We ran DFT-r2SCAN on Eu3Au [Pnma, no. 62] and found that its net magnetic moment is 22.77 μB/formula unit. When Co3Ag3Cu [Cm, no. 8] is calculated with DFT-PBEsol (remark: another spin order may be lower), the magnetic moment per formula unit is 5.04 μB.